Simulation summary

When BiSbSe₂Te in R3m is calculated with PBE+D3(BJ), the unit cell volume (hexagonal axes, Z = 3) is 432.1 Å³.
We ran HSE on NaScO₂ in Fd3̄m and found that its unit cell volume (64 atoms) is 735.4 Å³.
We ran PET-OMat-S (machine-learned potential) on MgHf4Zn in P4/mmm and found that its unit cell volume is 128.2 Å³, its number of formula units Z is 1 and its volume per atom is 21.37 Å³.
We ran PET-MAD-S 1.6 (machine-learned potential) on SnPbTe₂ in P4/mmm and found that its unit cell volume (Z = 1) is 135.4 Å³.
We ran GGA-PBEsol on Zr₂VNiGe₂ in P4̄m2 and found that its unit cell volume (Z = 1) is 96.51 Å³ and its volume per atom is 16.09 Å³.
When Fe₅Ga in Cmmm is calculated with HSE (remark: doubtful), the unit cell volume (12 atoms) is 152.8 Å³ and the volume per atom is 12.73 Å³.
We ran r²SCAN on Ca₂Rh₅Si₄ in Fmmm and found that its unit cell volume is 748.9 Å³, its number of formula units Z is 4 and its volume per atom is 17.02 Å³.
When PbCdS₂ in I4/mcm is calculated with r²SCAN, the unit cell volume is 364.0 Å³ and the number of formula units Z is 4.
When Fr2UTe4 in I4/mmm is calculated with r²SCAN+rVV10, the unit cell volume is 665.0 Å³ and the number of formula units Z is 2.
We ran GGA-PBEsol on KTl₂F₇ in Cmmm and found that its unit cell volume (Z = 2) is 332.4 Å³ and its volume per atom is 16.62 Å³.
When Na₂CrO₄ in Cmcm is calculated with PET-OMAD-S (machine-learned potential), the unit cell volume (28 atoms) is 385.4 Å³ and the volume per atom is 13.76 Å³.
When Y₂Sc₂AlN₅ in Cm is calculated with GGA-PBEsol, the unit cell volume (Z = 2) is 242.0 Å³.
We ran r²SCAN on InAl₃O₆ in C2/c and found that its unit cell volume is 418.8 Å³ and its number of formula units Z is 4.
We ran r²SCAN on fcc CoH and found that its unit cell volume is 50.42 Å³, its number of atoms in the cell is 8 and its volume per atom is 6.302 Å³.
When Cd₂SSe in P3m1 is calculated with CHGNet 0.3.0+D3(BJ) (machine-learned potential), the unit cell volume is 215.6 Å³, the number of formula units Z is 2 and the volume per atom is 26.95 Å³.
When NiLiSe₂S₂ in P2/m is calculated with PET-OMat-S (machine-learned potential), the unit cell volume is 109.3 Å³, the number of formula units Z is 1 and the volume per atom is 18.22 Å³.
We ran rev-vdW-DF2 on MgPt₂Zn₃ in P6/mmm and found that its unit cell volume is 98.03 Å³ and its number of formula units Z is 1.
When half-Heusler MnPdTe is calculated with r²SCAN, the unit cell volume (Z = 4) is 252.1 Å³.
When HfGeO₄ in I4₁/a is calculated with vdW-DF2, the unit cell volume is 268.3 Å³, the number of formula units Z is 4 and the volume per atom is 11.18 Å³.
We ran GGA-PBEsol on CoNiSi₄ in P4/mmm and found that its unit cell volume (6 atoms) is 75.87 Å³ and its volume per atom is 12.65 Å³.
When Ti4MgC2P in P-6m2 is calculated with HSE, the unit cell volume is 111.1 Å³, the number of formula units Z is 1 and the volume per atom is 13.88 Å³.
When C₁₆H₁₂FNO₅S in P1̄ is calculated with r²SCAN+rVV10, the unit cell volume (Z = 2) is 740.2 Å³.
When Sc2HfZr2 in Cmcm is calculated with r²SCAN, the unit cell volume is 472.6 Å³ and the number of formula units Z is 4.
We ran r²SCAN on Y2CuO4 in Cmce and found that its unit cell volume is 349.7 Å³ and its number of formula units Z is 4.
When NaTi6H2Cl14 in P-3m1 is calculated with r²SCAN+rVV10, the unit cell volume (Z = 1) is 495.2 Å³ and the volume per atom is 21.53 Å³.
We ran r²SCAN+D4 on ZrNb₂I₆ in P1̄ and found that its unit cell volume (18 atoms) is 619.4 Å³ and its volume per atom is 34.41 Å³.
We ran PET-OMat-S (machine-learned potential) on Mn₆SnGe in P4/mmm (remark: not the ground state) and found that its unit cell volume is 103.3 Å³ and its number of atoms in the cell is 8.
We ran GGA-PBEsol on MgCN₂ in R3̄m and found that its unit cell volume (hexagonal axes) is 129.9 Å³ and its number of formula units Z is 3.
We ran r²SCAN+rVV10 on Sc₄SbAs₃ in Pm3̄m and found that its unit cell volume (8 atoms) is 173.0 Å³.
When Ca4Ir2Rh2AlGa in C2 is calculated with HSE12s, the unit cell volume (20 atoms) is 407.0 Å³.
We ran TM on MgInBi in F4̄3m and found that its unit cell volume (Z = 4) is 339.7 Å³ and its volume per atom is 28.31 Å³.
We ran r²SCAN+rVV10 on Al2BiP in I-42d and found that its unit cell volume is 405.8 Å³, its number of formula units Z is 4 and its volume per atom is 25.36 Å³.